Calculated properties

Within r2SCAN+rVV10, Rb2C14Te3 (space group P1) is found to have a calculated electronic band gap of 0.0 eV.
Within HSE06, GaAlNP (space group Pmc21) (at 9 GPa) is found to have a calculated electronic band gap of 1.2 eV.
LaHf2Sn (space group Cmcm) was studied in r²SCAN, where its calculated electronic band gap equals 0.0 eV.
Within HSE06, rhombohedral Cr2Ti2HfN5 (space group No. 160) (+2.4% biaxial strain in the (0001) plane) is found to have a calculated electronic band gap of 0.0 eV.
rhombohedral Zn9Ca2Sr (space group No. 166) was studied in r²SCAN, where its calculated electronic band gap equals 0.0 eV.
Within GW (G0W0@r2SCAN), orthorhombic Be3Cd2S3Se2 (space group No. 44) (remark: doubtful: differences from other cells or methods may come from unequal k-meshes, smearings or other settings) is found to have a calculated electronic band gap of 3.0 eV.
Within HSE06, trigonal Fe3Ca3SbSi2O14 (space group No. 150) is found to have a calculated electronic band gap of 4.1 eV.
rhombohedral ZrHfC2 (space group No. 166) was studied in HSE06, where its calculated electronic band gap equals 0.0 eV.
Within r2SCAN0, trigonal AlGaBAs3 (space group No. 156) (at 2.5 GPa) is found to have a calculated electronic band gap of 2.0 eV.
monoclinic AlZn2AgSO3 (space group No. 8) was studied in r²SCAN, where its calculated electronic band gap equals 1.0 eV.
orthorhombic GeS3H2 (space group No. 44) was studied in HSE06, where its calculated electronic band gap equals 2.3 eV.
triclinic FeB12S11O54 (space group No. 1) was studied in HSE06, where its calculated electronic band gap equals 3.4 eV.
Within HSE06, CdPb4S4Se (space group R3m) (on the lattice of MgPb4S4Se) is found to have a calculated electronic band gap of 0.9 eV.
C3H3BrN2O3 (space group P21/m) (-0.5% biaxial strain in the (001) plane) was studied in HISS, where its calculated electronic band gap equals 4.7 eV.
rhombohedral CrKF6 (space group No. 148) (spins up-up-down) was studied in HISS (remark: doubtful), where its calculated electronic band gap equals 4.1 eV.
Within GGA-PBEsol, hexagonal VTaCN (space group No. 186) is found to have a calculated electronic band gap of 0.0 eV.
Within HSE06, monoclinic GaSc2N3 (space group No. 10) is found to have a calculated electronic band gap of 1.7 eV.
monoclinic ThCu2K2Te4 (space group No. 12) was studied in HSE06, where its calculated electronic band gap equals 0.9 eV.
monoclinic Li6O4 (space group No. 10) was studied in r²SCAN, where its calculated electronic band gap equals 3.2 eV.
Within HSE06, cubic PtPdCa2H6 (space group No. 225) is found to have a calculated electronic band gap of 0.0 eV.
orthorhombic RhSi3 (space group No. 64) was studied in r²SCAN, where its calculated electronic band gap equals 0.0 eV.
Fe5Ti2WO12 (space group P1) was studied in r2SCAN+U, where its calculated electronic band gap equals 1.5 eV.
monoclinic V4AgSe8 (space group No. 12) was studied in HSE06, where its calculated electronic band gap equals 0.0 eV.
orthorhombic H2HgNCl (space group No. 51) (+1% uniaxial strain along [010], other dimensions held) was studied in evGW@r2SCAN, where its calculated electronic band gap equals 5.5 eV.
orthorhombic Hg2TeSe (space group No. 31) was studied in BEEF-vdW, where its calculated electronic band gap equals 0.2 eV.
Within r²SCAN, orthorhombic UCe2N4 (space group No. 55) is found to have a calculated electronic band gap of 0.0 eV.
cubic Rh2PdS4 (space group No. 227) was studied in HSE06, where its calculated electronic band gap equals 0.0 eV.
Hg2Mo2O7 (space group P2/c) was studied in HSE06, where its calculated electronic band gap equals 3.2 eV.
Within HSE06, rhombohedral NbNaF6 (space group No. 148) is found to have a calculated electronic band gap of 7.7 eV.
cubic Sr2Ge (space group No. 225) was studied in HSE06, where its calculated electronic band gap equals 0.8 eV.
Within HSE06, hexagonal GaNiSm3S7 (space group No. 173) (remark: 4f levels left out) is found to have a calculated electronic band gap of 2.9 eV.
Within HSE06, monoclinic CsSrC2O6 (space group No. 15) is found to have a calculated electronic band gap of 0.0 eV.